First-principles data

Within HSE06, In2GaBAs4 (I-42m) is found to have a calculated minimum direct band gap of 0.660 eV.